Simulation summary

Formula & Symmetry & Case & Functional & Remark & Result \\
\hline
delafossite-type CuNbN$_2$ & - & holes & HSE06+SOC & - & thermopower S with 1e+18 carriers/cm³ at 300 K 360 uV/K; thermopower S with 1e+19 carriers/cm³ at 300 K 182 uV/K; thermopower S with 1e+20 carriers/cm³ at 300 K 78 uV/K; thermopower S with 1e+21 carriers/cm³ at 300 K 87 uV/K \\
YInSe$_2$ & No. 166 & holes & HSE06+SOC & - & thermopower S with 1e+18 carriers/cm³ at 300 K 310 uV/K; thermopower S with 1e+19 carriers/cm³ at 300 K 134 uV/K; thermopower S with 1e+20 carriers/cm³ at 300 K 37 uV/K \\
KAs4O6Br & P6/mmm & holes & r2SCAN+SOC & - & thermopower S with 1e+18 carriers/cm³ at 300 K 621 uV/K; thermopower S with 1e+19 carriers/cm³ at 300 K 424 uV/K; thermopower S with 1e+20 carriers/cm³ at 300 K 232 uV/K; thermopower S with 1e+21 carriers/cm³ at 300 K 75 uV/K \\
ReP$_3$ & No. 62 & holes & r2SCAN+SOC & The undoped crystal's own electrons and holes change the coefficient by 10 μV/K or more up to 10¹⁸ per cm³ at 300 K, up to 10²⁰ at 600 K and up to 10²⁰ at 900 K, and the second set's often at heavier doping and lower temperature too. Those values, of which some even have their sign reversed, hang on the gap, and on giving electrons and holes the same relaxation time. r2SCAN usually makes a gap too narrow & thermopower S with 1e+18 carriers/cm³ at 300 K 114 uV/K; thermopower S with 1e+19 carriers/cm³ at 300 K 167 uV/K; thermopower S with 1e+20 carriers/cm³ at 300 K 89 uV/K; thermopower S with 1e+21 carriers/cm³ at 300 K 38 uV/K \\
Li$_2$CaTa$_2$O$_7$ & No. 63 & conduction electrons & r2SCAN+SOC & - & thermopower S with 1e+18 carriers/cm³ at 300 K -519 uV/K; thermopower S with 1e+19 carriers/cm³ at 300 K -322 uV/K; thermopower S with 1e+20 carriers/cm³ at 300 K -141 uV/K; thermopower S with 1e+21 carriers/cm³ at 300 K -25 uV/K \\
InGa$_2$F$_9$ & No. 150 & conduction electrons & r2SCAN+SOC & - & thermopower S with 1e+18 carriers/cm³ at 300 K -410 uV/K; thermopower S with 1e+19 carriers/cm³ at 300 K -219 uV/K; thermopower S with 1e+20 carriers/cm³ at 300 K -71 uV/K \\
AuTeI & P21/c & holes & HSE06+SOC & - & thermopower S with 1e+18 carriers/cm³ at 300 K 525 uV/K; thermopower S with 1e+19 carriers/cm³ at 300 K 328 uV/K; thermopower S with 1e+20 carriers/cm³ at 300 K 142 uV/K; thermopower S with 1e+21 carriers/cm³ at 300 K 48 uV/K \\
SnGe$_2$F$_8$ & No. 12 & conduction electrons & r2SCAN+SOC & - & thermopower S with 1e+18 carriers/cm³ at 300 K -645 uV/K; thermopower S with 1e+19 carriers/cm³ at 300 K -447 uV/K; thermopower S with 1e+20 carriers/cm³ at 300 K -249 uV/K; thermopower S with 1e+21 carriers/cm³ at 300 K -69 uV/K \\
Ba$_2$Ag$_2$HfSe$_5$ & No. 12 & conduction electrons & r2SCAN+SOC & The undoped crystal's own electrons and holes change the coefficient by 10 μV/K or more up to 10¹⁸ per cm³ at 600 K and up to 10¹⁹ at 900 K, and the second set's often at heavier doping and lower temperature too. Those values hang on the gap, and on giving electrons and holes the same relaxation time. r2SCAN usually makes a gap too narrow. HSE06 gives these bands a gap of 0.85 eV & thermopower S with 1e+18 carriers/cm³ at 300 K -450 uV/K; thermopower S with 1e+19 carriers/cm³ at 300 K -258 uV/K; thermopower S with 1e+20 carriers/cm³ at 300 K -103 uV/K; thermopower S with 1e+21 carriers/cm³ at 300 K -18 uV/K \\
Sb$_2$TeSe$_2$ & No. 166 & holes & HSE06+SOC & - & thermopower S with 1e+18 carriers/cm³ at 300 K 416 uV/K; thermopower S with 1e+19 carriers/cm³ at 300 K 261 uV/K; thermopower S with 1e+20 carriers/cm³ at 300 K 166 uV/K; thermopower S with 1e+21 carriers/cm³ at 300 K 38 uV/K \\
KNbF$_6$ (potassium hexafluoroniobate) & No. 132 & holes & r2SCAN+SOC & The holes are so heavy that they may hop rather than move in bands, which the calculation assumes & thermopower S with 1e+18 carriers/cm³ at 300 K 782 uV/K; thermopower S with 1e+19 carriers/cm³ at 300 K 584 uV/K; thermopower S with 1e+20 carriers/cm³ at 300 K 387 uV/K; thermopower S with 1e+21 carriers/cm³ at 300 K 201 uV/K \\
InSe3 & P1 & electrons & r2SCAN+SOC & The undoped crystal's own electrons and holes change the coefficient by 10 μV/K or more up to 10¹⁸ per cm³ at 900 K, and the second set's often at heavier doping and lower temperature too. Those values hang on the gap, and on giving electrons and holes the same relaxation time. r2SCAN usually makes a gap too narrow. HSE06 gives these bands a gap of 1.38 eV & thermopower S with 1e+18 carriers/cm³ at 300 K -388 uV/K; thermopower S with 1e+19 carriers/cm³ at 300 K -210 uV/K; thermopower S with 1e+20 carriers/cm³ at 300 K -90 uV/K; thermopower S with 1e+21 carriers/cm³ at 300 K -19 uV/K \\
CsTcO$_4$ (cesium pertechnetate) & No. 62 & conduction electrons & HSE06+SOC & The electrons are so heavy that they may hop rather than move in bands, which the calculation assumes & thermopower S with 1e+18 carriers/cm³ at 300 K -681 uV/K; thermopower S with 1e+19 carriers/cm³ at 300 K -483 uV/K; thermopower S with 1e+20 carriers/cm³ at 300 K -292 uV/K; thermopower S with 1e+21 carriers/cm³ at 300 K -142 uV/K \\
BaTi$_5$O$_{11}$ (barium pentatitanate) & No. 14 & conduction electrons & HSE06 & - & thermopower S with 1e+18 carriers/cm³ at 300 K -602 uV/K; thermopower S with 1e+19 carriers/cm³ at 300 K -404 uV/K; thermopower S with 1e+20 carriers/cm³ at 300 K -214 uV/K; thermopower S with 1e+21 carriers/cm³ at 300 K -65 uV/K \\
SrGe$_2$ (strontium digermanide) & No. 164 & conduction electrons & HSE06+SOC & - & thermopower S with 1e+18 carriers/cm³ at 300 K -21 uV/K; thermopower S with 1e+19 carriers/cm³ at 300 K -21 uV/K; thermopower S with 1e+20 carriers/cm³ at 300 K -25 uV/K; thermopower S with 1e+21 carriers/cm³ at 300 K -23 uV/K \\
CaGa$_2$P$_2$ & No. 194 & holes & r2SCAN+SOC & The undoped crystal's own electrons and holes change the coefficient by 10 μV/K or more up to 10¹⁸ per cm³ at 600 K and up to 10¹⁹ at 900 K, and the second set's often at heavier doping and lower temperature too. Those values hang on the gap, and on giving electrons and holes the same relaxation time. r2SCAN usually makes a gap too narrow. HSE06 gives these bands a gap of 0.76 eV & thermopower S with 1e+18 carriers/cm³ at 300 K 306 uV/K; thermopower S with 1e+19 carriers/cm³ at 300 K 131 uV/K; thermopower S with 1e+20 carriers/cm³ at 300 K 38 uV/K \\
Ca$_3$V$_2$O$_8$ (calcium orthovanadate) & No. 166 & conduction electrons & HSE06+SOC & - & thermopower S with 1e+18 carriers/cm³ at 300 K -684 uV/K; thermopower S with 1e+19 carriers/cm³ at 300 K -485 uV/K; thermopower S with 1e+20 carriers/cm³ at 300 K -290 uV/K; thermopower S with 1e+21 carriers/cm³ at 300 K -114 uV/K \\
AgNbO3 & Pm-3m & electrons & r2SCAN+SOC & - & thermopower S with 1e+18 carriers/cm³ at 300 K -577 uV/K; thermopower S with 1e+19 carriers/cm³ at 300 K -380 uV/K; thermopower S with 1e+20 carriers/cm³ at 300 K -196 uV/K; thermopower S with 1e+21 carriers/cm³ at 300 K -63 uV/K \\
HgZnTe$_2$ & No. 31 & conduction electrons & r2SCAN+SOC & The undoped crystal's own electrons and holes change the coefficient by 10 μV/K or more up to 10¹⁸ per cm³ at 900 K, and the second set's often at heavier doping and lower temperature too. Those values hang on the gap, and on giving electrons and holes the same relaxation time. r2SCAN usually makes a gap too narrow. HSE06 gives these bands a gap of 0.69 eV & thermopower S with 1e+19 carriers/cm³ at 300 K -42 uV/K \\
Cu3SbSe4 & I-42m & holes & HSE06+SOC & - & thermopower S with 1e+18 carriers/cm³ at 300 K -9 uV/K; thermopower S with 1e+19 carriers/cm³ at 300 K -4 uV/K; thermopower S with 1e+20 carriers/cm³ at 300 K 48 uV/K; thermopower S with 1e+21 carriers/cm³ at 300 K 47 uV/K \\
Al$_2$GeSe & No. 122 & holes & r2SCAN+SOC & - & thermopower S with 1e+18 carriers/cm³ at 300 K 622 uV/K; thermopower S with 1e+19 carriers/cm³ at 300 K 425 uV/K; thermopower S with 1e+20 carriers/cm³ at 300 K 236 uV/K; thermopower S with 1e+21 carriers/cm³ at 300 K 81 uV/K \\
C$_{12}$H$_{14}$O$_{16}$Zn$_3$ (zinc citrate dihydrate) & No. 2 & holes & HSE06+SOC & The holes are so heavy that they may hop rather than move in bands, which the calculation assumes & thermopower S with 1e+18 carriers/cm³ at 300 K 729 uV/K; thermopower S with 1e+19 carriers/cm³ at 300 K 531 uV/K; thermopower S with 1e+20 carriers/cm³ at 300 K 331 uV/K; thermopower S with 1e+21 carriers/cm³ at 300 K 119 uV/K \\
CuMg$_{14}$AlO$_{16}$ & No. 123 & holes & HSE06+SOC & - & thermopower S with 1e+18 carriers/cm³ at 300 K 686 uV/K; thermopower S with 1e+19 carriers/cm³ at 300 K 487 uV/K; thermopower S with 1e+20 carriers/cm³ at 300 K 287 uV/K; thermopower S with 1e+21 carriers/cm³ at 300 K 72 uV/K \\
SrIn$_2$P$_2$ & No. 166 & holes & r2SCAN+SOC & The undoped crystal's own electrons and holes change the coefficient by 10 μV/K or more up to 10¹⁸ per cm³ at 900 K, and the second set's often at heavier doping and lower temperature too. Those values hang on the gap, and on giving electrons and holes the same relaxation time. r2SCAN usually makes a gap too narrow. HSE06 gives these bands a gap of 0.95 eV & thermopower S with 1e+18 carriers/cm³ at 300 K 331 uV/K; thermopower S with 1e+19 carriers/cm³ at 300 K 152 uV/K; thermopower S with 1e+20 carriers/cm³ at 300 K 45 uV/K \\